[r2SCAN meta-GGA] marcasite-type RuP2, at T = 300 K: lattice thermal conductivity (a) = 40 W/(m K), lattice thermal conductivity (b) = 40 W/(m K), lattice thermal conductivity (c) = 41 W/(m K)
[r2SCAN meta-GGA] benitoite-type BaTiSi3O9, at T = 600 K: lattice thermal conductivity = 2.0 W/(m K), isotopically pure lattice thermal conductivity = 2.0 W/(m K), lattice thermal conductivity in 100 nm grains = 1.9 W/(m K), lattice thermal diffusivity = 0.75 mm²/s, isochoric heat capacity = 2.69 MJ/(m³ K), heat capacity weighted anharmonic linewidth percent of frequency = 4.2
[r2SCAN+rVV10] orthorhombic SiS2, at T = 300 K: lattice thermal conductivity (a) = 1.1 W/(m K), lattice thermal conductivity (b) = 1.2 W/(m K), lattice thermal conductivity (c) = 35 W/(m K)
[r2SCAN meta-GGA] BiNbO4 (space group Pnna), at 600 K: lattice thermal conductivity = 1.7 W/(m K), isotopically pure lattice thermal conductivity = 1.7 W/(m K), lattice thermal conductivity in 100 nm grains = 1.6 W/(m K), lattice thermal diffusivity = 0.61 mm²/s, isochoric heat capacity = 2.76 MJ/(m³ K), heat capacity weighted anharmonic linewidth percent of frequency = 7.2
[r2SCAN+U] MgNiGeO4 (space group Imma), at T = 600 K: lattice thermal conductivity (a) = 14 W/(m K), lattice thermal conductivity (b) = 15 W/(m K), lattice thermal conductivity (c) = 14 W/(m K)
[r2SCAN+rVV10] Rb2PtCl6 (space group Fm-3m), at T = 300 K: lattice thermal conductivity = 0.93 W/(m K), isotopically pure lattice thermal conductivity = 0.95 W/(m K), lattice thermal conductivity in 100 nm grains = 0.82 W/(m K), lattice thermal diffusivity = 0.63 mm²/s, isochoric heat capacity = 1.48 MJ/(m³ K), heat capacity weighted anharmonic linewidth percent of frequency = 4.4
[r2SCAN+rVV10] Mg2Cd2TeSe3 (space group C2), at T = 300 K: lattice thermal conductivity (a) = 4.4 W/(m K), lattice thermal conductivity (b) = 4.2 W/(m K), lattice thermal conductivity (c) = 4.4 W/(m K)
[r2SCAN+rVV10] HgO (space group P3221), at T = 300 K: lattice thermal conductivity (a) = 1.6 W/(m K), lattice thermal conductivity (b) = 1.6 W/(m K), lattice thermal conductivity (c) = 2.5 W/(m K)
[r2SCAN+U] NiPtIrO6 (space group P-31c), at T = 600 K: lattice thermal conductivity (a) = 7.5 W/(m K), lattice thermal conductivity (b) = 7.5 W/(m K), lattice thermal conductivity (c) = 4.0 W/(m K)
[r2SCAN+U] Li2CrVO4 (space group C2/m), at T = 300 K: lattice thermal conductivity = 10 W/(m K), isotopically pure lattice thermal conductivity = 11 W/(m K), lattice thermal conductivity in 100 nm grains = 8.1 W/(m K), lattice thermal diffusivity = 3.0 mm²/s, isochoric heat capacity = 3.50 MJ/(m³ K), heat capacity weighted anharmonic linewidth percent of frequency = 2.2
[r2SCAN meta-GGA] KGa(SeO3)2 (space group Pnma), at 600 K: lattice thermal conductivity = 1.3 W/(m K), isotopically pure lattice thermal conductivity = 1.3 W/(m K), lattice thermal conductivity in 100 nm grains = 1.2 W/(m K), lattice thermal diffusivity = 0.48 mm²/s, isochoric heat capacity = 2.60 MJ/(m³ K), heat capacity weighted anharmonic linewidth percent of frequency = 8.0
[r2SCAN meta-GGA] Zn2GeSiN4 (space group I-42m), at T = 300 K: lattice thermal conductivity (a) = 61 W/(m K), lattice thermal conductivity (b) = 61 W/(m K), lattice thermal conductivity (c) = 58 W/(m K)